First-principles data

r2SCAN gives LaMgCu2Al [I-4m2] a convex hull distance ΔE<sub>hull</sub> of 65 meV per atom, a cohesive energy of 3.65 eV atom⁻¹, a D(E<sub>F</sub>) of 0.88 per eV per atom, a bare electronic specific heat coefficient γ of 10.45 mJ/(mol K²) and a ρ<sub>calc</sub> of 5.33 g cm⁻³.
r2SCAN predicts that Li<sub>2</sub>CuSn<sub>2</sub> [I4<sub>1</sub>/amd] has a convex hull distance ΔE<sub>hull</sub> of 0.0 meV per atom, a cohesive energy of 3.04 eV atom⁻¹, a D(E<sub>F</sub>) of 0.26 per eV per atom, a bare electronic specific heat coefficient γ of 3.05 mJ/(mol K²), a ρ<sub>calc</sub> of 5.56 g cm⁻³ and an E<sub>form</sub> (SOC) of -0.322 eV atom⁻¹.
r2SCAN predicts that ZrTaNi<sub>2</sub> [Amm2] has a convex hull distance ΔE<sub>hull</sub> of 89 meV per atom, a cohesive energy of 6.03 eV atom⁻¹, a D(E<sub>F</sub>) of 0.82 per eV per atom, a bare electronic specific heat coefficient γ of 7.68 mJ/(mol K²), a ρ<sub>calc</sub> of 10.51 g cm⁻³ and an E<sub>form</sub> (SOC) of -0.292 eV atom⁻¹.
r2SCAN predicts that K<sub>8</sub>Au<sub>2</sub>OSe [Cmmm] has a convex hull distance ΔE<sub>hull</sub> of 80 meV per atom, a cohesive energy of 2.24 eV atom⁻¹, a D(E<sub>F</sub>) of 0.28 per eV per atom, a bare electronic specific heat coefficient γ of 8.0 mJ/(mol K²), a ρ<sub>calc</sub> of 2.67 g cm⁻³ and an E<sub>form</sub> (SOC) of -0.643 eV atom⁻¹.
r2SCAN predicts that Mg<sub>3</sub>Pd<sub>2</sub>Hg<sub>3</sub> [P-62m] has a convex hull distance ΔE<sub>hull</sub> of 0.0 meV per atom, a cohesive energy of 2.27 eV atom⁻¹, a D(E<sub>F</sub>) of 0.24 per eV per atom, a bare electronic specific heat coefficient γ of 4.48 mJ/(mol K²), a ρ<sub>calc</sub> of 9.83 g cm⁻³ and an E<sub>form</sub> (SOC) of -0.452 eV atom⁻¹.
r2SCAN predicts that Hf6N [P-31c] has a convex hull distance ΔE<sub>hull</sub> of 0.0 meV per atom, a cohesive energy of 6.75 eV atom⁻¹, a D(E<sub>F</sub>) of 0.65 per eV per atom, a bare electronic specific heat coefficient γ of 10.71 mJ/(mol K²), a ρ<sub>calc</sub> of 13.15 g cm⁻³ and an E<sub>form</sub> (SOC) of -0.612 eV atom⁻¹.
r2SCAN predicts that Ti<sub>2</sub>Ge [P-62m] has a convex hull distance ΔE<sub>hull</sub> of 0.0 meV per atom, a cohesive energy of 5.09 eV atom⁻¹, a D(E<sub>F</sub>) of 0.54 per eV per atom, a bare electronic specific heat coefficient γ of 3.84 mJ/(mol K²) and a ρ<sub>calc</sub> of 5.74 g cm⁻³.
r2SCAN predicts that Li<sub>6</sub>AgF<sub>12</sub> [R-3] has a convex hull distance ΔE<sub>hull</sub> of 75 meV per atom, a cohesive energy of 3.41 eV atom⁻¹, a D(E<sub>F</sub>) of 0.56 per eV per atom, a bare electronic specific heat coefficient γ of 25.1 mJ/(mol K²) and a ρ<sub>calc</sub> of 3.19 g cm⁻³.
r2SCAN predicts that Mg<sub>2</sub>Ag<sub>5</sub>Zn [Pbam] has a convex hull distance ΔE<sub>hull</sub> of 11 meV per atom, a cohesive energy of 2.53 eV atom⁻¹, a D(E<sub>F</sub>) of 0.26 per eV per atom, a bare electronic specific heat coefficient γ of 4.96 mJ/(mol K²) and a ρ<sub>calc</sub> of 7.94 g cm⁻³.
r2SCAN predicts that Ba<sub>2</sub>Ir<sub>3</sub>ZnSn<sub>4</sub> [P-4m2] has a convex hull distance ΔE<sub>hull</sub> of 93 meV per atom, a cohesive energy of 4.44 eV atom⁻¹, a D(E<sub>F</sub>) of 0.69 per eV per atom, a bare electronic specific heat coefficient γ of 16.3 mJ/(mol K²), a ρ<sub>calc</sub> of 9.70 g cm⁻³ and an E<sub>form</sub> (SOC) of -0.432 eV atom⁻¹.
r2SCAN gives Co<sub>2</sub>Ga<sub>2</sub>Ge [P-3m1] a convex hull distance ΔE<sub>hull</sub> of 16 meV per atom, a cohesive energy of 3.95 eV atom⁻¹, a D(E<sub>F</sub>) of 0.61 per eV per atom, a bare electronic specific heat coefficient γ of 7.20 mJ/(mol K²) and a ρ<sub>calc</sub> of 8.25 g cm⁻³.
r2SCAN predicts that CeCuIn [P-62m] has a convex hull distance ΔE<sub>hull</sub> of 0.0 meV per atom, a cohesive energy of 3.83 eV atom⁻¹, a D(E<sub>F</sub>) of 0.74 per eV per atom, a bare electronic specific heat coefficient γ of 5.22 mJ/(mol K²) and a ρ<sub>calc</sub> of 7.78 g cm⁻³.
r2SCAN predicts that BaCuPuO<sub>5</sub> [C2/c] has a convex hull distance ΔE<sub>hull</sub> of 147 meV per atom, a cohesive energy of 5.24 eV atom⁻¹, a D(E<sub>F</sub>) of 0.09 per eV per atom, a bare electronic specific heat coefficient γ of 1.60 mJ/(mol K²), a ρ<sub>calc</sub> of 6.93 g cm⁻³ and an E<sub>form</sub> (SOC) of -2.384 eV atom⁻¹.
r2SCAN gives Ba<sub>2</sub>Pd<sub>5</sub>Ag<sub>5</sub> [Pmmm] a convex hull distance ΔE<sub>hull</sub> of 2 meV per atom, a cohesive energy of 3.60 eV atom⁻¹, a D(E<sub>F</sub>) of 0.22 per eV per atom, a bare electronic specific heat coefficient γ of 6.1 mJ/(mol K²) and a ρ<sub>calc</sub> of 8.98 g cm⁻³.
r2SCAN gives YCu<sub>2</sub>In [P6<sub>3</sub>/mmc] a convex hull distance ΔE<sub>hull</sub> of 40 meV per atom, a cohesive energy of 3.94 eV atom⁻¹, a D(E<sub>F</sub>) of 0.58 per eV per atom, a bare electronic specific heat coefficient γ of 5.48 mJ/(mol K²) and a ρ<sub>calc</sub> of 7.40 g cm⁻³.
r2SCAN predicts that Ti<sub>2</sub>Pt<sub>3</sub>Ga [P2/m] has a convex hull distance ΔE<sub>hull</sub> of 79 meV per atom, a cohesive energy of 5.75 eV atom⁻¹, a D(E<sub>F</sub>) of 0.30 per eV per atom, a bare electronic specific heat coefficient γ of 4.26 mJ/(mol K²), a ρ<sub>calc</sub> of 13.69 g cm⁻³ and an E<sub>form</sub> (SOC) of -0.859 eV atom⁻¹.
r2SCAN+rVV10 gives La<sub>2</sub>Sn<sub>3</sub>Bi<sub>3</sub> [Pmmm] a convex hull distance ΔE<sub>hull</sub> of 57 meV per atom, a cohesive energy of 3.91 eV atom⁻¹, a D(E<sub>F</sub>) of 0.64 per eV per atom, a bare electronic specific heat coefficient γ of 12.00 mJ/(mol K²), a ρ<sub>calc</sub> of 8.98 g cm⁻³ and an E<sub>form</sub> (SOC) of -0.600 eV atom⁻¹.
r2SCAN+rVV10 predicts that Ba<sub>6</sub>PdSb<sub>2</sub> [P-62m] has a convex hull distance ΔE<sub>hull</sub> of 79 meV per atom, a cohesive energy of 3.41 eV atom⁻¹, a D(E<sub>F</sub>) of 0.86 per eV per atom, a bare electronic specific heat coefficient γ of 18.27 mJ/(mol K²), a ρ<sub>calc</sub> of 5.45 g cm⁻³ and an E<sub>form</sub> (SOC) of -0.811 eV atom⁻¹.
r2SCAN predicts that Ta<sub>5</sub>CrFe<sub>4</sub> [P4/mmm] has a convex hull distance ΔE<sub>hull</sub> of 49 meV per atom, a cohesive energy of 6.22 eV atom⁻¹, a D(E<sub>F</sub>) of 0.58 per eV per atom, a bare electronic specific heat coefficient γ of 13.8 mJ/(mol K²), a ρ<sub>calc</sub> of 13.61 g cm⁻³ and an E<sub>form</sub> (SOC) of -0.042 eV atom⁻¹.
r2SCAN gives Ti3Ir2PdGaAl2 [Amm2] a convex hull distance ΔE<sub>hull</sub> of 29 meV per atom, a cohesive energy of 5.58 eV atom⁻¹, a D(E<sub>F</sub>) of 0.23 per eV per atom, a bare electronic specific heat coefficient γ of 4.77 mJ/(mol K²), a ρ<sub>calc</sub> of 9.20 g cm⁻³ and an E<sub>form</sub> (SOC) of -0.863 eV atom⁻¹.
r2SCAN predicts that Pu<sub>2</sub>HfH<sub>6</sub> [Immm] has a convex hull distance ΔE<sub>hull</sub> of 35 meV per atom, a cohesive energy of 3.55 eV atom⁻¹, a D(E<sub>F</sub>) of 0.44 per eV per atom, a bare electronic specific heat coefficient γ of 9.36 mJ/(mol K²), a ρ<sub>calc</sub> of 11.18 g cm⁻³ and an E<sub>form</sub> (SOC) of -0.562 eV atom⁻¹.
r2SCAN gives Y<sub>2</sub>Ga<sub>3</sub>Ge [Pmm2] a convex hull distance ΔE<sub>hull</sub> of 0.0 meV per atom, a cohesive energy of 4.20 eV atom⁻¹, a D(E<sub>F</sub>) of 0.29 per eV per atom, a bare electronic specific heat coefficient γ of 4.14 mJ/(mol K²) and a ρ<sub>calc</sub> of 6.19 g cm⁻³.
r2SCAN predicts that Sc<sub>6</sub>Si<sub>5</sub> [Ibam] has a convex hull distance ΔE<sub>hull</sub> of 99 meV per atom, a cohesive energy of 5.07 eV atom⁻¹, a D(E<sub>F</sub>) of 0.51 per eV per atom, a bare electronic specific heat coefficient γ of 13.1 mJ/(mol K²) and a ρ<sub>calc</sub> of 3.28 g cm⁻³.
r2SCAN+rVV10 gives AgInBi [Immm] a convex hull distance ΔE<sub>hull</sub> of 105 meV per atom, a cohesive energy of 2.73 eV atom⁻¹, a D(E<sub>F</sub>) of 0.42 per eV per atom, a bare electronic specific heat coefficient γ of 2.94 mJ/(mol K²), a ρ<sub>calc</sub> of 9.79 g cm⁻³ and an E<sub>form</sub> (SOC) of 0.059 eV atom⁻¹.